First-principles data

## ScGaAl2N4 (Cmmm), +0.75% uniaxial strain along [100]
TM results
elastic strain energy: 0.606 meV per atom
uniaxial stress σ (positive in tension): 2.827 GPa

## stannite Cu<sub>2</sub>GeSe<sub>4</sub>Zn (I-42m), Ge<sub>Zn</sub> defect
r2SCAN with HSE06 band edges results
remark: further charges may be stable
number of unpaired electrons in the +2 charge state: 0.00
number of unpaired electrons in the +1 charge state: 1
number of unpaired electrons in the 0 charge state: 0.00

## Ni5Al (P4/mmm)
DFT-HSE06 results
remark: doubtful: the cell isn't fully relaxed
calculated bandgap energy: 0.0 eV

## Sc2MoO6 (P321)
the Bethe-Salpeter equation for an X-ray absorption spectrum (on r2SCAN's bands) results
BSE-calculated cross-section σ at the first peak of the oxygen K-edge NEXAFS spectrum: 1.72 Mb

## Se<sub>2</sub>Te (C2)
r2SCAN+rVV10 results
lattice thermal conductivity along the most conductive direction at 300 K (BTE, r2SCAN): 3.66 W/m·K

## Ag<sub>3</sub>S<sub>8</sub>Sc<sub>3</sub>Zr (R-3m)
DFT-r2SCAN results
ΔE<sub>f</sub>: -1.5 eV/atom

## AlIrSi (Pmn2<sub>1</sub>)
DFT-r2SCAN results
density of states at the Fermi level with spin-orbit coupling: 0.29 per eV per atom
cohesive energy with SOC: 5.59 eV/atom

## BaCa2Ag3 (P4/mmm)
DFT-r2SCAN results
Ba-site V<sub>zz</sub>: -8.93 ×10²¹ V/m²
barium electric field gradient (EFG) asymmetry parameter: 0.00
size of the Ba NMR quadrupolar coupling C<sub>Q</sub>: 50.9 MHz
frequency of the uppermost Ba NQR line: 25.5 MHz
Ca-site V<sub>zz</sub>: 1.68 ×10²¹ V/m²
calcium electric field gradient (EFG) asymmetry parameter: 0.00

## As<sub>2</sub>Ni<sub>4</sub>Y (P4<sub>2</sub>/mnm)
DFT-r2SCAN results
average linear CTE at 100 K: 7.9 ppm/°C
average linear CTE at 200 K: 11.6 ppm/°C
average linear CTE at 300 K: 12.6 ppm/°C
average linear CTE at 400 K: 13.0 ppm/°C
average linear CTE at 500 K: 13.2 ppm/°C
average linear CTE at 700 K: 13.5 ppm/°C

## CsBa2SnS4Cl (I4/mcm)
r2SCAN+rVV10 results
size of the Ba NMR quadrupolar coupling C<sub>Q</sub>: 8.24 MHz
frequency of the uppermost Ba NQR line: 4.41 MHz
Sn-site V<sub>zz</sub>: -5.81 ×10²¹ V/m²
tin electric field gradient (EFG) asymmetry parameter: 0.00
S-site V<sub>zz</sub>: 13.3 ×10²¹ V/m²
sulfur electric field gradient (EFG) asymmetry parameter: 0.08

## Au<sub>2</sub>GaSc<sub>3</sub> (P4/mmm)
DFT-PBEsol results
atomic volume: 19 Å³ per atom

## LiMnNpO<sub>6</sub> (P4<sub>2</sub>nm)
DFT-r2SCAN results
energy separation to the next valence band of the same spin: 0.00 eV